| crystal | space group | system | theory | remark | ΔH_f [eV/atom] | experiment |
|---|---|---|---|---|---|---|
| In2Zr5Ge | I4/mmm | - | PET-OMat-S (machine-learned potential) | - | -0.36 | - |
| PtIrWV | Pmmm | - | MS0 | - | -0.52 | - |
| MnRbH3 | P63/mmc | - | DFT-r2SCAN | - | -0.17 | - |
| CuNiCr2O8 | C2/m | - | r2SCAN+U | - | -1.46 | - |
| N-melilite (Y2Si3O3N4) | - | - | DFT-r2SCAN | - | -2.34 | - |
| InGa3P3Bi | R3m | - | DFT-r2SCAN | - | -0.23 | - |
| GaV4C2Sb | P-6m2 | - | DFT-r2SCAN | - | -0.42 | - |
| alpha-Fe2O3 | R-3c | - | HSE06+D3 | - | -1.77 | formation enthalpy -824.2 kJ/mol (haematite, 298.15 K) |
| TiLiSi2O6 | C2/c | - | r2SCAN+U | - | -3.06 | - |
| V2O5 | P21/c | - | r2SCAN+rVV10 | - | -2.44 | V2O5 (Pmmn): formation enthalpy -373 kcal/mol, or -2.31 eV/atom (298 K) |
| WxSn1−xS2 (x = 0.744) | R3m | random-alloy phase | r2SCAN+rVV10 | The semilocal gap was 0.10 eV narrower at other k-points than at the end members' valleys, so the gap is too wide by about that | -0.59 | - |
| Chevrel-phase Mo3Te4 | - | - | DFT (LDA) | doubtful: it includes the strain energy of another functional's geometry | -0.28 | - |
| Ag3Bi | Pmmn | - | MACE-MPA-0 (machine-learned potential) | - | 0.04 | - |
| Bi5Sb2O12 | C2/m | - | DFT-r2SCAN | - | -1.29 | - |
| TiAgCu4Co2 | Pmm2 | - | DFT-PBEsol | - | 0.05 | - |
| UAl2Si | P4/mmm | - | DFT-r2SCAN | - | -0.32 | - |
| Sn6SiO8 | F-43m | - | DFT-PBEsol | - | -1.61 | - |
| B7N3Sb2As2 | P1 | - | DFT-r2SCAN | - | 0.26 | - |
| BaAuP | P-6m2 | - | DFT-HSE06 | doubtful: it includes the strain energy of another functional's geometry | -0.97 | - |
| Sc3B3N | P-3m1 | - | DFT-PBEsol | - | -1.15 | - |
| SrO2 | I4/mmm | - | r2SCAN+rVV10 | - | -2.16 | formation enthalpy -633.4 kJ/mol (298 K) |
| In2AgY6 | P42/mnm | - | DFT-r2SCAN | - | -0.34 | - |
| Sn2CuHf6 | P-62m | - | DFT-r2SCAN | - | -0.32 | - |
| IrSr2C | Immm | - | r2SCAN+rVV10 | - | -0.22 | - |
| Cu4MgP2 | R-3m | - | DFT-HSE06 | doubtful: it includes the strain energy of another functional's geometry | -0.24 | - |
| Ni4NaH7 | I4/mmm | - | DFT-r2SCAN | - | -0.09 | - |
| Fe3Mn4 | P6/mmm | - | DFT-r2SCAN | - | 0.07 | - |
| Sn2Fe3 | R-3m | - | MACE-MPA-0 (machine-learned potential) | - | 0.01 | - |
| C5H5NO2 | P212121 | - | r2SCAN+rVV10 | - | -0.39 | - |
| Hg2Cs | Imma | - | DFT-r2SCAN | - | -0.29 | - |
| wolframite-type WMgO4 | P2/c | - | optB86b-vdW | - | -2.62 | formation enthalpy -345.2 kcal/mol, or -2.495 eV/atom (298 K) |
| C7F9N | Fdd2 | - | HSE06+D3(BJ) | doubtful: it includes the strain energy of another functional's geometry | -1.12 | - |